Computed values

La8P4Se3 in C2/m, (20-1) surface / the study of adsorption in HSE06+D4 (starting from r2SCAN's structures) / E_ads(H) from HSE06+D4: -0.96 eV